VSbSe3 [Pnma], at 300 K
functional: r2SCAN+rVV10
third-order anharmonic force in classically sampled thermal configurations as a percent of the harmonic force: 17
percent 4-phonon contribution to τ⁻¹ of heat-carrying phonons: 11
percentage contribution of tunneling to thermal conductivity: 3

Na8SnP4 [Fd-3m], at 300 K
functional: r2SCAN
third-order anharmonic force in classically sampled thermal configurations as a percent of the harmonic force: 24
percent 4-phonon contribution to τ⁻¹ of heat-carrying phonons: 10
percentage contribution of tunneling to thermal conductivity: 26

Zn₃WN₄ [I-42m, tetragonal], 600 K
functional: r2SCAN
third-order anharmonic force in classically sampled thermal configurations as a percent of the harmonic force: 22
percent 4-phonon contribution to τ⁻¹ of heat-carrying phonons: 18
percentage contribution of tunneling to thermal conductivity: 1

Na₂SnO₃ [C2/c, monoclinic], 600 K
functional: r2SCAN
third-order anharmonic force in classically sampled thermal configurations as a percent of the harmonic force: 24
percent 4-phonon contribution to τ⁻¹ of heat-carrying phonons: 17
percentage contribution of tunneling to thermal conductivity: 20

MoOF₃ [Cm, monoclinic], 300 K
functional: r2SCAN+U+rVV10
third-order anharmonic force in classically sampled thermal configurations as a percent of the harmonic force: 17
percent 4-phonon contribution to τ⁻¹ of heat-carrying phonons: 21
percentage contribution of tunneling to thermal conductivity: 8

Zn2InTaN4 [Pmn21], at 300 K
functional: r2SCAN
third-order anharmonic force in classically sampled thermal configurations as a percent of the harmonic force: 16
percent 4-phonon contribution to τ⁻¹ of heat-carrying phonons: 7
percentage contribution of tunneling to thermal conductivity: 0.00

hexagonal Mn₅Si₃, 600 K
functional: r2SCAN
third-order anharmonic force in classically sampled thermal configurations as a percent of the harmonic force: 20
percent 4-phonon contribution to τ⁻¹ of heat-carrying phonons: 13
percentage contribution of tunneling to thermal conductivity: 10

KErW₂O₈ [C2/c, monoclinic], 300 K
functional: r2SCAN
third-order anharmonic force in classically sampled thermal configurations as a percent of the harmonic force: 14
percent 4-phonon contribution to τ⁻¹ of heat-carrying phonons: 10
percentage contribution of tunneling to thermal conductivity: 13

SrScO(AsO4) [C2/c], at 600 K
functional: r2SCAN
third-order anharmonic force in classically sampled thermal configurations as a percent of the harmonic force: 23
percent 4-phonon contribution to τ⁻¹ of heat-carrying phonons: 23
percentage contribution of tunneling to thermal conductivity: 37

Sr₂Ca₃As₄ [P2₁/c, monoclinic], 600 K
functional: r2SCAN+rVV10
third-order anharmonic force in classically sampled thermal configurations as a percent of the harmonic force: 26
percent 4-phonon contribution to τ⁻¹ of heat-carrying phonons: 18
percentage contribution of tunneling to thermal conductivity: 27

pyrite-type MgSe₂, 600 K
functional: r2SCAN
third-order anharmonic force in classically sampled thermal configurations as a percent of the harmonic force: 28
percent 4-phonon contribution to τ⁻¹ of heat-carrying phonons: 17
percentage contribution of tunneling to thermal conductivity: 7

La₂TiVO₆ [P2₁/c, monoclinic], 600 K
functional: r2SCAN+U
third-order anharmonic force in classically sampled thermal configurations as a percent of the harmonic force: 21
percent 4-phonon contribution to τ⁻¹ of heat-carrying phonons: 7
percentage contribution of tunneling to thermal conductivity: 23

Sr₆AlIr₂O₁₂ [C2/m, monoclinic], 600 K
functional: r2SCAN
third-order anharmonic force in classically sampled thermal configurations as a percent of the harmonic force: 22
percent 4-phonon contribution to τ⁻¹ of heat-carrying phonons: 16

Cd2Zn2TeSe3 [C2], at 300 K
functional: r2SCAN+rVV10
third-order anharmonic force in classically sampled thermal configurations as a percent of the harmonic force: 23
percent 4-phonon contribution to τ⁻¹ of heat-carrying phonons: 18
percentage contribution of tunneling to thermal conductivity: 2

ordered Ba₀.₅Sr₀.₅ZnOTe [P3m1, trigonal], 300 K
functional: r2SCAN
third-order anharmonic force in classically sampled thermal configurations as a percent of the harmonic force: 23
percent 4-phonon contribution to τ⁻¹ of heat-carrying phonons: 9
percentage contribution of tunneling to thermal conductivity: 2

Fe(SeO₄)F [C2/c, monoclinic], 300 K
functional: r2SCAN+U
third-order anharmonic force in classically sampled thermal configurations as a percent of the harmonic force: 16
percent 4-phonon contribution to τ⁻¹ of heat-carrying phonons: 19
percentage contribution of tunneling to thermal conductivity: 11

Ta₃B₄ [Immm, orthorhombic], 600 K
functional: r2SCAN
third-order anharmonic force in classically sampled thermal configurations as a percent of the harmonic force: 15
percent 4-phonon contribution to τ⁻¹ of heat-carrying phonons: 5
percentage contribution of tunneling to thermal conductivity: 1

Ca₃Si₂O₇ [P2₁/c, monoclinic], 600 K
functional: r2SCAN
third-order anharmonic force in classically sampled thermal configurations as a percent of the harmonic force: 21
percent 4-phonon contribution to τ⁻¹ of heat-carrying phonons: 25
percentage contribution of tunneling to thermal conductivity: 65

Ba₂GeSe₄ [P2₁/m, monoclinic], 300 K
functional: r2SCAN+rVV10
third-order anharmonic force in classically sampled thermal configurations as a percent of the harmonic force: 20
percent 4-phonon contribution to τ⁻¹ of heat-carrying phonons: 18
percentage contribution of tunneling to thermal conductivity: 19

Sc₂Te₅O₁₃ [P-1, triclinic], 600 K
functional: r2SCAN+rVV10
third-order anharmonic force in classically sampled thermal configurations as a percent of the harmonic force: 21
percent 4-phonon contribution to τ⁻¹ of heat-carrying phonons: 14
percentage contribution of tunneling to thermal conductivity: 44

PdInTaO6 [P42nm], at 600 K
functional: r2SCAN
third-order anharmonic force in classically sampled thermal configurations as a percent of the harmonic force: 20
percent 4-phonon contribution to τ⁻¹ of heat-carrying phonons: 8
percentage contribution of tunneling to thermal conductivity: 8

V₂SiO₄ [Fd-3m, cubic], 300 K
functional: r2SCAN+U
third-order anharmonic force in classically sampled thermal configurations as a percent of the harmonic force: 15
percent 4-phonon contribution to τ⁻¹ of heat-carrying phonons: 4
percentage contribution of tunneling to thermal conductivity: 1

Mg₂FeSbO₆ [R3, rhombohedral], 600 K
functional: r2SCAN+U
third-order anharmonic force in classically sampled thermal configurations as a percent of the harmonic force: 20
percent 4-phonon contribution to τ⁻¹ of heat-carrying phonons: 7
percentage contribution of tunneling to thermal conductivity: 10

SrZrGe2O7 [C2], at 600 K
functional: r2SCAN
third-order anharmonic force in classically sampled thermal configurations as a percent of the harmonic force: 21
percent 4-phonon contribution to τ⁻¹ of heat-carrying phonons: 27
percentage contribution of tunneling to thermal conductivity: 39

Mn₂AlCr₃Se₈ [R-3m, rhombohedral], 300 K
functional: r2SCAN
third-order anharmonic force in classically sampled thermal configurations as a percent of the harmonic force: 18
percent 4-phonon contribution to τ⁻¹ of heat-carrying phonons: 5
percentage contribution of tunneling to thermal conductivity: 2

half-Heusler LuNiBi [F-43m], at 600 K
functional: r2SCAN
third-order anharmonic force in classically sampled thermal configurations as a percent of the harmonic force: 21
percent 4-phonon contribution to τ⁻¹ of heat-carrying phonons: 12
percentage contribution of tunneling to thermal conductivity: 2

NaBeAs [P6₃/mmc, hexagonal], 600 K
functional: r2SCAN
third-order anharmonic force in classically sampled thermal configurations as a percent of the harmonic force: 24
percent 4-phonon contribution to τ⁻¹ of heat-carrying phonons: 41
percentage contribution of tunneling to thermal conductivity: 3

WCo₇ [P-6m2, hexagonal], 300 K
functional: r2SCAN
third-order anharmonic force in classically sampled thermal configurations as a percent of the harmonic force: 15
percent 4-phonon contribution to τ⁻¹ of heat-carrying phonons: 9
percentage contribution of tunneling to thermal conductivity: 3

Nb2O3 [R-3], at 300 K
functional: r2SCAN
third-order anharmonic force in classically sampled thermal configurations as a percent of the harmonic force: 13
percent 4-phonon contribution to τ⁻¹ of heat-carrying phonons: 2
percentage contribution of tunneling to thermal conductivity: 2

Ca2CoWO6 [P21/c], at 600 K
functional: r2SCAN+U
third-order anharmonic force in classically sampled thermal configurations as a percent of the harmonic force: 22
percent 4-phonon contribution to τ⁻¹ of heat-carrying phonons: 12
percentage contribution of tunneling to thermal conductivity: 28

LaNiO₃ [R-3c, rhombohedral], 300 K
functional: r2SCAN+U
third-order anharmonic force in classically sampled thermal configurations as a percent of the harmonic force: 19
percent 4-phonon contribution to τ⁻¹ of heat-carrying phonons: 12
percentage contribution of tunneling to thermal conductivity: 16

AgMg(CO₃)₂ [P-1, triclinic], 600 K
functional: r2SCAN
third-order anharmonic force in classically sampled thermal configurations as a percent of the harmonic force: 19
percent 4-phonon contribution to τ⁻¹ of heat-carrying phonons: 19
percentage contribution of tunneling to thermal conductivity: 14